First-principles data

r2SCAN gives AgInGa₄ [C2/m, monoclinic] an Ag-site Vzz of -3.98 ×10²¹ V/m², a silver electric field gradient (EFG) asymmetry parameter of 0.27, an In-site Vzz of 4.65 ×10²¹ V/m², an indium electric field gradient (EFG) asymmetry parameter of 0.51, an absolute value of the nuclear quadrupole coupling constant of indium of 86.8 MHz and a highest nuclear quadrupole resonance frequency of indium of 14.2 MHz. r2SCAN+rVV10 predicts that C16H15N [P21] has a N-site Vzz of -6.92 ×10²¹ V/m², a nitrogen electric field gradient (EFG) asymmetry parameter of 0.13, an absolute value of the nuclear quadrupole coupling constant of nitrogen of 3.42 MHz and a highest nuclear quadrupole resonance frequency of nitrogen of 2.68 MHz. r2SCAN gives Rb2K3NpO6 [C2/m] a Rb-site Vzz of 9.54 ×10²¹ V/m², a rubidium electric field gradient (EFG) asymmetry parameter of 0.13, an absolute value of the nuclear quadrupole coupling constant of rubidium of 30.8 MHz, a highest nuclear quadrupole resonance frequency of rubidium of 15.4 MHz, a Np-site Vzz of -8.49 ×10²¹ V/m² and a neptunium electric field gradient (EFG) asymmetry parameter of 0.62. r2SCAN+rVV10 predicts that C₁₅H₁₆N₂O₃S [P-1, triclinic] has a S-site Vzz of 3.21 ×10²¹ V/m², a sulfur electric field gradient (EFG) asymmetry parameter of 0.41, an absolute value of the nuclear quadrupole coupling constant of sulfur of 5.38 MHz and a highest nuclear quadrupole resonance frequency of sulfur of 2.77 MHz.